Task: estimate the r²SCAN result for RbCsTeSe (P3m1).
Answer: volume of the unit cell 186.6 Å³ and number of formula units Z 1

Q: What does r2SCAN+rVV10 give for InC3Te (P-6m2)?
A: The volume of the unit cell is 201.2 Å³, the number of atoms in the cell is 10 and the volume per atom is 20.12 Å³.

Q: What does GGA-PBEsol give for MnCd4Se2Te3 (Imm2) (remark: not the ground state)?
A: The volume of the unit cell (20 atoms) is 616.6 Å³.

Task: estimate the mBEEF result for SrGeV2O8 (C2/m).
Answer: volume of the unit cell (24 atoms) 337.4 Å³

Q: What does r²SCAN give for BiZr2Te (P-6m2)?
A: The volume of the unit cell (Z = 1) is 101.6 Å³.

Q: What does r2SCAN+rVV10 give for AmInFr2I6 (Fm-3m)?
A: The volume of the unit cell is 1931 Å³ and the number of atoms in the cell is 40.

Task: estimate the GGA-PBEsol result for Nb2HfSr3O9 (P4/mmm).
Answer: volume of the unit cell 198.4 Å³ and number of atoms in the cell 15

Q: What does r2SCAN+U give for FeMnSiO4 (Ima2)?
A: The volume of the unit cell is 588.0 Å³, the number of formula units Z is 8 and the volume per atom is 10.50 Å³.

Task: estimate the PET-OMat-S (machine-learned potential) result for In5Bi (R-3m) (remark: doubtful: it relaxed to a cell whose proportions differ from the given one's by over 8%).
Answer: volume of the unit cell (hexagonal axes) 587.0 Å³, number of formula units Z 3 and volume per atom 32.61 Å³

Q: What does vdW-DF-cx give for BaHgZn2 (R3m)?
A: The volume of the unit cell (hexagonal axes) is 304.9 Å³, the number of formula units Z is 3 and the volume per atom is 25.41 Å³.

Q: What does r2SCAN+rVV10 give for Ge3Si4P2S3 (C222)?
A: The volume of the unit cell is 1001 Å³, the number of formula units Z is 4 and the volume per atom is 20.86 Å³.

Task: estimate the GGA-PBE result for ZrScH4 (R-3m).
Answer: volume of the unit cell (hexagonal axes) 163.1 Å³ and number of atoms in the cell 18

Task: estimate the PET-OMat-S (machine-learned potential) result for Os2Bi2O7 (Fd-3m).
Answer: volume of the unit cell (Z = 8) 1145 Å³

Q: What does r²SCAN give for Ti12Pd9Se8S16 (R-3m)?
A: The volume of the unit cell (hexagonal axes) is 2488 Å³, the number of formula units Z is 3 and the volume per atom is 18.43 Å³.

Q: What does r²SCAN give for Ni7Ca2 (R-3m)?
A: The volume of the unit cell (hexagonal axes, Z = 6) is 751.7 Å³ and the volume per atom is 13.92 Å³.

Task: estimate the MACE-MPA-0 (machine-learned potential) result for Ta12Cu3Ni (I4/mmm).
Answer: volume of the unit cell 531.7 Å³ and number of formula units Z 2

Q: What does SevenNet-0+D3(BJ) (machine-learned potential) give for ZrMgO3 (R3c)?
A: The volume of the unit cell (hexagonal axes, Z = 6) is 350.2 Å³ and the volume per atom is 11.67 Å³.

Task: estimate the HSE result for Zr3GeAs (Cmcm).
Answer: volume of the unit cell 419.4 Å³ and number of formula units Z 4

Task: estimate the GGA-PBEsol result for Ag3PtZn (Cm).
Answer: volume of the unit cell 471.0 Å³, number of atoms in the cell 30 and volume per atom 15.70 Å³

Task: estimate the PET-OMat-S (machine-learned potential) result for URuSb2 (P4/nmm).
Answer: volume of the unit cell (8 atoms) 176.4 Å³ and volume per atom 22.05 Å³

Q: What does GGA-PBE give for Co2NiSi6 (Immm)?
A: The volume of the unit cell (18 atoms) is 232.5 Å³ and the volume per atom is 12.92 Å³.

Task: estimate the PBE+D3(BJ) result for NbMoS3Se (P3m1).
Answer: volume of the unit cell (6 atoms) 111.0 Å³

Q: What does r²SCAN give for CdCN2 (C2/m)?
A: The volume of the unit cell (Z = 2) is 106.5 Å³ and the volume per atom is 13.31 Å³.

Q: What does MACE-MPA-0 (machine-learned potential) give for Sn2Ge2C (Cm) (remark: doubtful: it relaxed to a cell whose proportions differ from the given one's by over 8%)?
A: The volume of the unit cell is 436.2 Å³ and the number of formula units Z is 4.

Q: What does GGA-PBEsol give for SrCaAu2Zn2 (P-3m1)?
A: The volume of the unit cell is 135.6 Å³ and the number of atoms in the cell is 6.

Q: What does r²SCAN give for Cd8O2Se5S (P1)?
A: The volume of the unit cell (Z = 1) is 396.6 Å³.

Q: What does SCAN+rVV10 give for SnHf2GeO8 (C222)?
A: The volume of the unit cell is 307.9 Å³ and the number of formula units Z is 2.

Q: What does r²SCAN give for TiCrAs (P4/nmm)?
A: The volume of the unit cell is 89.76 Å³ and the number of atoms in the cell is 6.

Q: What does r²SCAN give for L12 Ni3Fe (Pm-3m)?
A: The volume of the unit cell (4 atoms) is 43.39 Å³.

Task: estimate the GGA-PBE result for diamond-cubic Ge (Fd-3m).
Answer: volume of the unit cell (8 atoms) 190.8 Å³

Q: What does PET-OMAD-S (machine-learned potential) give for BaWO3 (Pm-3m)?
A: The volume of the unit cell is 65.38 Å³ and the number of formula units Z is 1.

Q: What does HSE give for In5CoLu (P4/mmm)?
A: The volume of the unit cell is 150.9 Å³ and the number of atoms in the cell is 7.